Simulation summary

r2SCAN gives MgPuF5 [C2/c] a cell volume of 428.4 Å³ and a number of formula units Z of 4.